Formula	Symmetry	Functional	Result
ordered In0.875Al0.125As	#216	GW (G0W0@r2SCAN)	quasiparticle renormalization factor Z at the VBM 0.74; Z factor at the conduction band edge 0.76; calculated electronic band gap Eg with SOC included 0.59 eV
Cu2HgSnSeS3	Cm	GW (G0W0@HSE06)	quasiparticle renormalization factor Z at the VBM 0.71; Z factor at the conduction band edge 0.76